DFT results

compound	functional	result
Mg₀.₉₃₇₅Hg₀.₀₆₂₅S/Zn₀.₈₁₂₅Mg₀.₁₈₇₅S₀.₃₇₅Se₀.₆₂₅ interface grown on GaAs(001)	HSE06 + SOC	electron barrier from Mg0.9375Hg0.0625S into Zn0.8125Mg0.1875S0.375Se0.625 -0.039 eV; hole barrier from Mg0.9375Hg0.0625S into Zn0.8125Mg0.1875S0.375Se0.625 -1.051 eV; computed energy gap of Mg0.9375Hg0.0625S 3.809 eV; computed energy gap of Zn₀.₈₁₂₅Mg₀.₁₈₇₅S₀.₃₇₅Se₀.₆₂₅ 2.719 eV
Al0.375Ga0.625As0.625P0.375/AlAs0.5625P0.4375 on GaAs(001)	HSE06 + SOC	electron barrier from Al₀.₃₇₅Ga₀.₆₂₅As₀.₆₂₅P₀.₃₇₅ into AlAs₀.₅₆₂₅P₀.₄₃₇₅ -0.351 eV; hole barrier from Al₀.₃₇₅Ga₀.₆₂₅As₀.₆₂₅P₀.₃₇₅ into AlAs₀.₅₆₂₅P₀.₄₃₇₅ 0.386 eV; computed energy gap of Al₀.₃₇₅Ga₀.₆₂₅As₀.₆₂₅P₀.₃₇₅ 1.879 eV; computed energy gap of AlAs₀.₅₆₂₅P₀.₄₃₇₅ 1.914 eV